First-principles data

Sc4Ru2PdCu (space group R-3m, no. 166) by r2SCAN meta-GGA => elastic shear modulus 50.8 GPa, Young's modulus of elasticity 135 GPa, negative ratio of transverse to axial strain 0.33, density ρ 6.86 g cm⁻³, bulk modulus (K) 132 GPa, universal anisotropy index A^U 0.10
Ba2SrO3 (space group Immm, no. 71) by r2SCAN meta-GGA => elastic shear modulus 42.1 GPa, Young's modulus of elasticity 107 GPa, negative ratio of transverse to axial strain 0.28, density ρ 5.71 g cm⁻³, bulk modulus (K) 79.7 GPa, universal anisotropy index A^U 0.04
Zn2(O2)F4 (space group C2/m, no. 12) by r²SCAN+rVV10 => elastic shear modulus 15.6 GPa, Young's modulus of elasticity 40.5 GPa, negative ratio of transverse to axial strain 0.30, density ρ 3.94 g cm⁻³, bulk modulus (K) 24.6 GPa, universal anisotropy index A^U 4.5
La4ZrP5 (space group I4, no. 79) by r²SCAN+rVV10 => elastic shear modulus 51.7 GPa, Young's modulus of elasticity 128 GPa, negative ratio of transverse to axial strain 0.24, density ρ 5.23 g cm⁻³, bulk modulus (K) 81.6 GPa, universal anisotropy index A^U 0.70
ScIn(BO3)2 (space group R-3, no. 148) by r2SCAN meta-GGA => elastic shear modulus 82 GPa, Young's modulus of elasticity 214 GPa
HfZrPd (space group P4/mmm, no. 123) by r2SCAN meta-GGA => elastic shear modulus 55.0 GPa, Young's modulus of elasticity 145 GPa, negative ratio of transverse to axial strain 0.32, density ρ 10.6 g cm⁻³, bulk modulus (K) 136 GPa, universal anisotropy index A^U 0.55
Ba5Sn3 (space group I4/mcm) by r2SCAN meta-GGA => elastic shear modulus 14.6 GPa, Young's modulus of elasticity 36.2 GPa, negative ratio of transverse to axial strain 0.23, density ρ 4.90 g cm⁻³, bulk modulus (K) 22.2 GPa, universal anisotropy index A^U 0.36
Sc4Pt7Si2 (space group Pbam) by r2SCAN meta-GGA => elastic shear modulus 75.0 GPa, Young's modulus of elasticity 197 GPa, negative ratio of transverse to axial strain 0.32, density ρ 12.6 g cm⁻³, bulk modulus (K) 178 GPa, universal anisotropy index A^U 0.48
Ca2NiCoN2 (space group P42/mnm, no. 136) by r2SCAN meta-GGA => elastic shear modulus 56 GPa
Mg2Pd6Pt (space group P42/mnm, no. 136) by r2SCAN meta-GGA => elastic shear modulus 54 GPa, Young's modulus of elasticity 146 GPa
Sn2(BF4)F3 (space group Pnma, no. 62) by r²SCAN+rVV10 => elastic shear modulus 6.0 GPa, Young's modulus of elasticity 16.5 GPa, negative ratio of transverse to axial strain 0.37, density ρ 4.15 g cm⁻³, bulk modulus (K) 19.2 GPa, universal anisotropy index A^U 4.2
Pt4AlSi (space group P4/mmm, no. 123) by r2SCAN meta-GGA => elastic shear modulus 76.6 GPa, Young's modulus of elasticity 205 GPa, negative ratio of transverse to axial strain 0.34, density ρ 14.8 g cm⁻³, bulk modulus (K) 212 GPa, universal anisotropy index A^U 0.59
calcium pyrovanadate (space group P-1, no. 2) by r²SCAN+U => elastic shear modulus 25.4 GPa, Young's modulus of elasticity 64.8 GPa
9R-BaMnO3 (space group R-3m) by r²SCAN+U => elastic shear modulus 68 GPa, Young's modulus of elasticity 170 GPa
SiSe2F5 (space group C2/m) by r²SCAN+rVV10 => elastic shear modulus 19.0 GPa, Young's modulus of elasticity 49.2 GPa, negative ratio of transverse to axial strain 0.29, density ρ 3.76 g cm⁻³, bulk modulus (K) 33.3 GPa, universal anisotropy index A^U 8.3
CuNpO4 (space group P21/c, no. 14) by r2SCAN meta-GGA => elastic shear modulus 47.3 GPa, Young's modulus of elasticity 125 GPa, negative ratio of transverse to axial strain 0.32, density ρ 7.85 g cm⁻³, bulk modulus (K) 117 GPa, universal anisotropy index A^U 2.7
Ca6HfO8 (space group Fm-3m, no. 225) by r²SCAN+rVV10 => elastic shear modulus 76 GPa, Young's modulus of elasticity 186 GPa
LaY2Sn (space group Cmcm, no. 63) by r2SCAN meta-GGA => elastic shear modulus 25.8 GPa, Young's modulus of elasticity 65.8 GPa, negative ratio of transverse to axial strain 0.28, density ρ 5.52 g cm⁻³, bulk modulus (K) 48.3 GPa, universal anisotropy index A^U 0.61
Ti4AuPN2 (space group P-6m2, no. 187) by r2SCAN meta-GGA => elastic shear modulus 98.2 GPa, Young's modulus of elasticity 252 GPa, negative ratio of transverse to axial strain 0.28, density ρ 7.29 g cm⁻³, bulk modulus (K) 195 GPa, universal anisotropy index A^U 0.03
Li2MgCdP2 (space group I-42d) by r2SCAN meta-GGA => elastic shear modulus 43 GPa, Young's modulus of elasticity 104 GPa
ZrRuC (space group P-62m, no. 189) by r2SCAN meta-GGA => elastic shear modulus 132 GPa, Young's modulus of elasticity 338 GPa, negative ratio of transverse to axial strain 0.28, density ρ 8.95 g cm⁻³, bulk modulus (K) 260 GPa, universal anisotropy index A^U 0.03
zinc thiogallate (space group Fd-3m, no. 227) by r2SCAN meta-GGA => elastic shear modulus 41 GPa, Young's modulus of elasticity 106 GPa
Mg2Fe2O5 (space group Cmcm, no. 63) by r2SCAN meta-GGA => elastic shear modulus 82.3 GPa, Young's modulus of elasticity 214 GPa
Ga3Al7 (space group C2/m) by r2SCAN meta-GGA => elastic shear modulus 21.4 GPa, Young's modulus of elasticity 59.0 GPa, negative ratio of transverse to axial strain 0.38, density ρ 4.07 g cm⁻³, bulk modulus (K) 81.2 GPa, universal anisotropy index A^U 0.34